Computed values

According to a fit to the RPA's screening (on r2SCAN's bands), GeSi₂ (I4̄m2, tetragonal) has an inverse range of the screening of 1.22 Å⁻¹.

At the a fit to the RPA's screening (on r2SCAN's bands) level, LaTl₃S₃ (R3̄, rhombohedral) shows an inverse range of the screening of 1.17 Å⁻¹.

At the a fit to the RPA's screening (on r2SCAN's bands) level, barium hexafluorohafnate (BaHfF₆) (Cmme, orthorhombic) shows an inverse range of the screening of 1.42 Å⁻¹.

At the a fit to the RPA's screening (on r2SCAN's bands) level, ScAsTe (Pnma) shows an inverse range of the screening of 1.29 Å⁻¹.

According to a fit to the RPA's screening (on r2SCAN's bands), ZrSnO4 (P2/c) has an inverse range of the screening of 1.43 Å⁻¹.

According to a fit to the RPA's screening (on r2SCAN's bands), Sn₄TiGe₃O₁₂ (I4̄2d, tetragonal) has an inverse range of the screening of 1.26 Å⁻¹.

According to a fit to the RPA's screening (on r2SCAN's bands), pyrite-type SiN₂ has an inverse range of the screening of 1.60 Å⁻¹.

At the a fit to the RPA's screening (on r2SCAN's bands) level, NdRb₅O₄ (Pmmn, orthorhombic) shows an inverse range of the screening of 1.22 Å⁻¹.